Computed values

We ran PBEsol + spin-orbit coupling on HfTa2C3 (Immm, no. 71) and found that its superconducting temperature at other mu star (0.10) is 5.8 K and its superconducting temperature at other mu star (0.16) is 2.4 K.